Simulation summary

Y4UP5 [Immm]; DFT-r2SCAN; mean Bader basin volume (Y) 15.1 Å³; mean Bader basin volume (U) 20.8 Å³; mean Bader basin volume (P) 29.5 Å³
DyCoSn [Pnma]; DFT-r2SCAN; mean Bader basin volume (Dy) 17.7 Å³; mean Bader basin volume (Co) 17.6 Å³; mean Bader basin volume (Sn) 27.2 Å³
Zr2Fe21B6 [Fm-3m]; DFT-r2SCAN; mean Bader basin volume (Zr) 12.9 Å³; mean Bader basin volume (Fe) 11.3 Å³; mean Bader basin volume (B) 9.1 Å³
Y2Cu4Ga3Ge [P-4m2]; DFT-r2SCAN; mean Bader basin volume (Y) 15.9 Å³; mean Bader basin volume (Cu) 16.1 Å³; mean Bader basin volume (Ga) 17.5 Å³; mean Bader basin volume (Ge) 19.3 Å³